Simulation summary

ScNbSi4 in I4/mmm | AM05 | volume of the conventional unit cell (12 atoms): 204.0 Å³ | volume per atom: 17.00 Å³
MgMn2SnO6 in R3 | r²SCAN+U+rVV10 | volume of the conventional unit cell (hexagonal axes): 322.2 Å³ | number of atoms in the cell: 30
SrHg2 in P6/mmm | DFT-LDA (remark: doubtful: the pseudopotential, basis or grid may have caused an error) | unit cell volume: 75.73 Å³ | number of atoms in the cell: 3
GeSc2Te4 in Cccm, no. 66 | PET-OMAD-S (machine-learned potential) | unit cell volume: 785.2 Å³ | number of atoms in the cell: 28 | volume per atom: 28.04 Å³
Ga3O6Sc in R3, no. 146 | MACE-MPA-0 (machine-learned potential) | unit-cell volume (hexagonal axes, Z = 3): 314.4 Å³ | volume per atom: 10.48 Å³
K2O3Zn in Cmc21, no. 36 | r2SCAN meta-GGA | unit cell volume (24 atoms): 421.4 Å³ | volume per atom: 17.56 Å³
CaY2GaO in P4/mmm | MACE-MPA-0 (machine-learned potential) | cell volume (Z = 1): 105.8 Å³ | volume per atom: 21.15 Å³
BeTi in R-3m, no. 166 | DFT (PBEsol) | volume of the conventional unit cell (hexagonal axes, Z = 3): 73.84 Å³ | volume per atom: 12.31 Å³
InLi5O4 in C2/m, no. 12 | r2SCAN meta-GGA | cell volume: 211.9 Å³ | number of atoms in the cell: 20
GaTaO4 in C2/m | r2SCAN meta-GGA | unit cell volume (Z = 4): 298.2 Å³
Al3Ti3V2 in Immm, no. 71 | r2SCAN meta-GGA | volume of the unit cell: 249.3 Å³ | number of formula units Z: 2 | volume per atom: 15.58 Å³
delafossite AgN2Ta in R-3m, no. 166 | r2SCAN meta-GGA | unit cell volume (hexagonal axes, 12 atoms): 161.6 Å³ | volume per atom: 13.47 Å³
C3Ge5NbSi7 in R3m, no. 160 | PET-MAD-S 1.6 (machine-learned potential) | conventional cell volume (hexagonal axes): 829.5 Å³ | number of atoms in the cell: 48
Be13Pr in Fm-3c, no. 226 | r2SCAN meta-GGA | unit cell volume: 1107 Å³ | number of formula units Z: 8
BiGa2Rh4SbTa4 in I-4, no. 82 | HSE06 hybrid DFT | cell volume (24 atoms): 446.6 Å³ | volume per atom: 18.61 Å³
AsB4NP2 in Amm2, no. 38 | DFT (PBEsol) | unit cell volume (16 atoms): 170.0 Å³
N2NbTa in Ama2, no. 40 | SevenNet-l3i5 (machine-learned potential) | cell volume: 352.9 Å³ | number of formula units Z: 8
O4ScTa in P-4m2, no. 115 | r2SCAN meta-GGA | cell volume V (Z = 1): 63.45 Å³
ZrTiN2 in C2/m | DFT (PBEsol) | unit cell volume: 255.8 Å³ | number of atoms in the cell: 24
O2Zn in Pa-3, no. 205 | AM05 | cell volume V: 116.1 Å³ | number of formula units Z: 4
Cd2SiO4 in Fddd | r²SCAN+D4 | conventional cell volume (Z = 8): 693.8 Å³
TiAl3 in P63/mmc | LAK | cell volume: 126.2 Å³ | number of atoms in the cell: 8
MgPt5ScSi2 in P4/mmm, no. 123 | r2SCAN meta-GGA | unit cell volume (9 atoms): 141.8 Å³
Ag2CaGa in R-3m, no. 166 | HSE06 hybrid DFT | volume of the unit cell (hexagonal axes): 269.4 Å³ | number of formula units Z: 3 | volume per atom: 22.45 Å³